DFT results

(10-11)-oriented Fe3Ga2 surface (R-3m), 10.1 Å slab / PET-OMat-S (machine-learned potential) / γ_surf: 1.54 J/m^2